At the r2SCAN meta-GGA level, CdBeSe2 [Pna21] shows an optical dielectric constant calculated with r2SCAN of 6.07.
At the MS-B86bl level, Co4PdNi [P-6m2] shows a total magnetic moment per atom of 1.4 Bohr magnetons per atom.
According to r2SCAN+rVV10 shifted to the HSE06 gap, AgScI4 [P2/m] has a computed onset energy in excess of the band gap Eg of 0.75 eV, an absorption threshold for vertical transitions at α = 10 μm⁻¹ of 2.76 eV, an α_dir(589 nm) of 0.53 per μm and a theoretical maximum power conversion efficiency of a 0.5 μm thick solar cell from direct absorption of 12.4 %.
At the HSE06+D3(BJ) level, monoclinic C₂H₄N₂S₂ [P2₁/c] (pressure: 1 GPa) (remark: doubtful) shows a hole effective mass mh* harmonically averaged over directions of 2.033 m₀.
At the Boltzmann equation in PET-MAD, on a structure that the potential relaxed and DFT didn't level, monoclinic yttrium oxyfluoride [P2₁/c] (temperature: 300) shows an off-diagonal share of the lattice thermal conductivity at room temperature in an MLIP-based BTE calculation of 5.00 %, a four-phonon scattering rate normalized to the total rate for heat-carrying phonons at room temperature (BTE with MLP force constants) of 7.0 %, a MFP below which phonons contribute 50% of κ_lat at room temperature (ML potential, BTE) of 15.9 nm, a κ_lat (a axis, 300 K, MLIP-BTE) of 5.89 W/m-K, a κ_lat along the b axis at room temperature from the phonon Boltzmann equation with a machine-learned potential of 7.61 W/m-K and a lattice thermal conductivity κL in the c direction at room temperature from the phonon BTE with a machine learning interatomic potential of 10.00 W/m-K.
According to BEEF-vdW, monoclinic Pt₃Te₂Se₄ [Cm] has an enthalpy of formation of -0.3 eV/atom.
At the revPBE level, LuAg2 [I4/mmm] shows an enthalpy of formation of -0.3 eV/atom.
According to r2SCAN+rVV10 shifted to the HSE06 gap, orthorhombic Sr₃SnH₂ [Cmcm] has a long-wavelength limit of the optical refractive index n∞ of 3.32, an ε∞ of 11.0, a refractive index at a wavelength of 589 nm of 2.73, a Δn(λ → ∞) of 0.253, a Δn(589 nm) of 0.623 and an absorption threshold for vertical transitions at α = 1 μm⁻¹ of 0.92 eV.
According to r2SCAN+rVV10, the (100) facet of cubic CaSn₃Se₄ [Pm3̄m] has a surface formation energy of 0.4 J/m².
At the r2SCAN meta-GGA level, tetragonal Sc₂AgAu₂Zn₃ [P4̄m2] shows a 3d-projected electron count per Sc site in the occupied bands of 2.2, a Sc 3d-band center vs. EF (occupied states) of -2.23 eV, a 4d-projected electron count per Ag site in the occupied bands of 9.8, an Ag 4d-band center vs. EF (occupied states) of -5.36 eV, a 5d-projected electron count per Au site in the occupied bands of 9.6 and an Au 5d-band center vs. EF (occupied states) of -5.13 eV.
At the r2SCAN with HSE06 band edges level, Sb on the Ag site in α-silver antimony sulfide [C2/c] (4e site at (0, 0.49, 0.25), most favorable growth conditions for the defect) shows a midgap formation energy of 1.28 eV.
At the r2SCAN meta-GGA level, orthorhombic YBO₂Se [Cmc2₁] (remark: doubtful) shows a hole effective mass mh* harmonically averaged over directions of 0.736 m₀.